We ran SCAN on FeB-type manganese monoboride and found that its spin moment per Mn atom is 2.12 μB.